First-principles data

I4Na2Sn (#12), gap: HSE06, wavelength: 589, thickness: 500 by an independent-particle absorption spectrum (r²SCAN, shifted to HSE06's gap) → calculated energy of the absorption threshold above the fundamental gap 0.04 eV, refractive index at 589 nm 2.51, birefringence at a wavelength of 589 nm 0.688
Li4Mg2N2O (#164), gap: HSE06, wavelength: 589, thickness: 500 by an independent-particle absorption spectrum (r²SCAN, shifted to HSE06's gap) → calculated energy of the absorption threshold above the fundamental gap 0.03 eV, variation of the optical absorption onset with polarisation 0.32 eV, abs. coeff. (589 nm) 0.00 per μm, photovoltaic efficiency limit for an absorber thickness of 500 nm 0.0 %, V-number 23.1